r2SCAN+rVV10 run on SmGaSb2 (C2221) finished: interband ε2 averaged over 800–2500 nm = 23
r2SCAN+rVV10 run on I-4 ZnIn2Se4(100) on F-43m GaAs(110) finished: work of separation per unit area = 0.523 J/m^2, minimum atom–atom distance between film and substrate = 2.36 Å, interfacial dipole shift = 0.929 eV
DFT-r2SCAN run on Y3Rh2Si3 (Cmcm) finished: formation energy per atom = -1.06 eV/atom
DFT-r2SCAN run on ZrTi2In (P4/mmm) finished: wavelength of the reflectance dip = 420 nm, reflectance at the local minimum of the reflection spectrum = 48 %
r2SCAN+U run on Cs2NiU3O12 (R-3m) finished: electric field gradient Vzz at Cs = 1.46 ×10²¹ V/m², EFG asymmetry parameter η at the Cs site = 0.00, magnitude of the Cs quadrupole coupling constant = 0.121 MHz, highest-frequency Cs NQR line = 0.026 MHz, electric field gradient Vzz at Ni = 0.11 ×10²¹ V/m², EFG asymmetry parameter η at the Ni site = 0.00
DFT-HSE06 run on Ti4RuIr7Al4 (C2/m), close pair (remark: doubtful: it includes the strain energy of another functional's geometry) finished: pair interaction energy (negative = attractive) = 0.104 eV
HISS run on ordered Rb0.5K1.5NaAs (11-20) surface (P3m1), t_film = 13.3 Å finished: calculated smallest direct gap = 0.565 eV
r2SCAN shifted to the HSE06 gap run on Cu3(SeO3)2Cl2 (P-1) finished: energy at which direct absorption first reaches 1 per micrometre = 3.27 eV, calculated offset of the absorption onset above the band gap = 0.14 eV, energy at which direct absorption first reaches 10 per micrometre = 3.41 eV, α_direct at λ = 589 nm = 0.00 per μm, η_max of an ideal 0.5 μm thick solar cell (direct transitions only) = 2.5 %
DFT-HSE06 run on Sc5Ta4S (I4/mmm) finished: calculated E_gap = 0.00 eV
DFT-r2SCAN run on LaPdAlN (P4/nmm) finished: unscreened Drude plasma frequency ħω_p = 4.46 eV, lowest bulk plasmon energy = 10.95 eV, αs (opaque sample) = 54 %, visible light transmittance of a 10 nm film = 58 %, hyperbolic bandwidth = 0.00 eV, interband ε2 averaged over 800–2500 nm = 8.6
DFT-r2SCAN run on Zr3Zn11 (Immm) finished: G = 53.5 GPa, modulus of elasticity = 139 GPa, negative ratio of transverse to axial strain = 0.30, theoretical density = 7.46 g cm⁻³, B = 113 GPa, A^U = 2.8
r2SCAN+rVV10 run on C7H7CuNO6 (C2/c) finished: C44 = 12.2 GPa, C55 = 6.6 GPa, C66 = 39.2 GPa, C15 = -0.5 GPa, C25 = 0.8 GPa, C35 = 1.1 GPa
revTPSS run on Ti3Cr3Si2 (R32) (remark: doubtful: it includes the strain energy of another functional's geometry) finished: E_mix (ref. Ti3Si and Cr3Si, both Pm-3n) = 46.09 meV atom⁻¹
r2SCAN+rVV10 shifted to the HSE06 gap run on K4La3PrSe8 (R-3m) (remark: 4f levels left out) finished: energy at which direct absorption first reaches 1 per micrometre = 3.27 eV, calculated offset of the absorption onset above the band gap = 0.38 eV, energy at which direct absorption first reaches 10 per micrometre = 3.39 eV, α_direct at λ = 589 nm = 0.00 per μm, η_max of an ideal 0.5 μm thick solar cell (direct transitions only) = 2.4 %
PET-MAD-S 1.6 (machine-learned potential) run on CsCuF5 (Immm) finished: lowest Γ-point phonon frequency excluding acoustic modes (imaginary reported as negative) = 56.31 cm^-1
DFT-PBEsol run on Sc4IrNi2 (R-3m) finished: lowest Γ-point phonon frequency excluding acoustic modes (imaginary reported as negative) = 124.3 cm^-1
DFT-r2SCAN run on Hf3Ti3CoTe2 (P-62m) finished: G = 70.3 GPa, modulus of elasticity = 179 GPa, negative ratio of transverse to axial strain = 0.27, theoretical density = 9.78 g cm⁻³, B = 130 GPa, A^U = 0.23
DFT-HSE06 run on BaCa2NP (P4/mmm), at 6 GPa finished: cell volume per atom = 22.5 Å3/atom
DFT-HSE06 run on C10H12N2O7 (P1) finished: calculated E_gap = 4.33 eV
optB88-vdW run on HfPdCuSi2 (I-4m2) finished: cell volume per atom = 15.1 Å3/atom
WC run on NaSc2SbO6 (R3) finished: calculated smallest direct gap = 3.505 eV
DFT-r2SCAN run on Rb2KAlH6 (Fm-3m) finished: electric field gradient Vzz at Rb = 0.00 ×10²¹ V/m², electric field gradient Vzz at K = 0.00 ×10²¹ V/m², electric field gradient Vzz at Al = 0.00 ×10²¹ V/m², electric field gradient Vzz at H = 0.64 ×10²¹ V/m², EFG asymmetry parameter η at the H site = 0.00, magnitude of the H quadrupole coupling constant = 0.044 MHz
DFT-r2SCAN run on ScInTe2 (Cm) finished: a = 7.269 Å, b = 4.196 Å, c-axis lattice parameter = 8.519 Å, theoretical density = 5.532 g cm⁻³, mean nearest-neighbour (NN) spacing = 3.062 Å, average distance from Sc to its 6 nearest neighbors = 2.948 Å
r2SCAN+U run on MgNiZrO4 (P2/c) finished: theoretical density = 5.24 g cm⁻³, energy above the convex hull of competing phases = 44 meV atom⁻¹
DFT-r2SCAN run on ordered ScMg0.5Zn0.5 (P4/mmm) finished: bulk modulus K = 62 GPa
DFT-r2SCAN run on YIrPtSi2 (P4/nmm) finished: Si 3p electron count per atom (filled states) = 2.9, silicon 3p band centre (filled states only, Fermi level at zero) = -4.51 eV
r2SCAN+U run on NiGeF6 (P-31c) finished: one-dimensional rms displacement of Ni atoms at 298 K = 0.077 Å, one-dimensional rms displacement of Ge atoms at 298 K = 0.069 Å, one-dimensional rms displacement of F atoms at 298 K = 0.095 Å
DFT-r2SCAN run on Sc3RuC4 (Immm) finished: avg. Bader vol. (Sc) = 9.4 Å³, avg. Bader vol. (Ru) = 16.3 Å³, avg. Bader vol. (C) = 11.9 Å³
r2SCAN with HSE06 band edges run on BaAl4O7 (Pnma), Al_i defect (remark: further charges may be stable) finished: (+3/+2) level relative to the valence band maximum = 3.73 eV, (+3/+2) level's depth below the conduction band minimum = 2.30 eV, (+2/+1) level relative to the valence band maximum = 4.39 eV, (+2/+1) level's depth below the conduction band minimum = 1.64 eV, (+1/0) level relative to the valence band maximum = 6.00 eV, (+1/0) level's depth below the conduction band minimum = 0.04 eV
r2SCAN + spin-orbit coupling run on La2O2(O2) (C2/m), electrons finished: peak τ-scaled power factor σS²/τ at 300 K = 15 ×10¹⁰ W/(m K² s), peak τ-scaled power factor σS²/τ at 600 K = 33 ×10¹⁰ W/(m K² s), peak τ-scaled power factor σS²/τ at 900 K = 42 ×10¹⁰ W/(m K² s)
PET-OMat-S (machine-learned potential) run on B6As3PSb2 (P1) finished: cell volume per atom = 14.9 Å3/atom
DFT-r2SCAN run on Sc2CuZn2 (C2/m) finished: C46 = 13.1 GPa